Computed values

1. Ga$_2$AlPAs$_2$ (I-4m2): PBEsol unit-cell volume (Z = 2) 262.1 Å³
2. Mo$_4$S$_5$Se$_3$ (P3m1): PBE+D3(BJ) unit-cell volume (12 atoms) 217.7 Å³, volume per atom 18.14 Å³
3. Mg-W-Ir compound MgWIr$_2$ (Fm-3m): r2SCAN unit-cell volume (Z = 4) 242.1 Å³
4. Mg-Ti-Al compound MgTi$_5$Al$_2$ (Cmmm): r2SCAN unit-cell volume (16 atoms) 272.5 Å³, volume per atom 17.03 Å³
5. In$_2$Si$_2$O$_7$ (Fd-3m): PBEsol unit-cell volume (88 atoms) 843.2 Å³
6. Nb-W-Co compound NbW$_4$Co$_5$ (P4/mmm): PET-OMat-S (machine-learned potential) unit-cell volume 136.3 Å³, number of formula units Z 1, volume per atom 13.63 Å³
7. Ba$_3$ThSe$_7$ (barium thorium selenide) (Imm2): PBEsol unit-cell volume 673.2 Å³, number of atoms in the cell 22, volume per atom 30.60 Å³
8. NaLi$_2$MoF$_6$ (sodium lithium molybdenum fluoride) (R-3): MACE-MPA-0 (machine-learned potential) unit-cell volume (hexagonal axes, Z = 3) 389.4 Å³
9. RuSrTeO$_6$ (P312): HSE06 unit-cell volume 126.9 Å³, number of atoms in the cell 9, volume per atom 14.10 Å³
10. ZnCdTaN3 (C2/m): PET-OMAD-S (machine-learned potential) unit-cell volume (Z = 4) 274.5 Å³
11. CaPtSe6 (P-1): r2SCAN unit-cell volume 239.4 Å³, number of formula units Z 1
12. As$_{15}$Te$_2$S$_{16}$Br$_{15}$ (P1): HSE06+D3 unit-cell volume (48 atoms) 1172 Å³
13. GeSiO4 (Pmma): PBEsol unit-cell volume (12 atoms) 230.9 Å³
14. ZrNiGe (zirconium nickel germanide) (P4/nmm): SevenNet-0 (machine-learned potential) unit-cell volume 95.20 Å³, number of atoms in the cell 6
15. NiRaAtO$_6$ (C2): r2SCAN+U unit-cell volume (18 atoms) 288.5 Å³
16. SrCa$_2$Sb$_2$ (strontium calcium antimonide) (Pnma): r2SCAN unit-cell volume (20 atoms) 687.0 Å³